DFT results

compound & space group & case & method & lowest ω_opt(Γ) (r2SCAN+U, < 0 if imaginary) [cm^-1] & max. phonon frequency at q = 0 (r2SCAN+U, without NAC) [cm^-1] & wavenumber of the softest cell-doubling mode from r²SCAN+U (negative when imaginary) [cm^-1] & lowest phonon frequency ω_min in r2SCAN+U (negative if imaginary, otherwise set to 0) [cm^-1] & maximum phonon frequency (r2SCAN+U) [cm^-1] & average vibrational frequency from r2SCAN with a Hubbard U correction [cm^-1] \\
\hline
BaMn3O4 & Pmmm, #47 & element: O & harmonic phonons (r2SCAN+U, with PBEsol+U's Born charges) & 92 & 463 & 52 & 0 & 544 & 246 \\